Simulation summary

V3GeN (Cmcm); r²SCAN; volume of the unit cell: 234.6 Å³; number of formula units Z: 4; volume per atom: 11.73 Å³
BaAgZn6 (P4/mmm); PBEsol; volume of the conventional unit cell: 159.2 Å³; number of formula units Z: 1; volume per atom: 19.90 Å³
C8H9ClN2O3 (P-1); r²SCAN+D3(BJ); unit cell volume: 466.2 Å³; number of formula units Z: 2
W2Be2C3 (R-3m); r²SCAN; unit-cell volume (hexagonal axes): 182.3 Å³; number of formula units Z: 3; volume per atom: 8.680 Å³
Pb2CdSSe2 (I4mm); r²SCAN; unit cell volume: 319.2 Å³; number of formula units Z: 2
ZrMnAu4 (C2/m); r²SCAN+rVV10; unit cell volume: 211.7 Å³; number of atoms in the cell: 12
InGaAlSb3 (P3m1); PBE; volume of the conventional unit cell: 193.3 Å³; number of formula units Z: 1
elpasolite Cs2AgBiBr6; PBEsol; conventional cell volume (Z = 4): 1400 Å³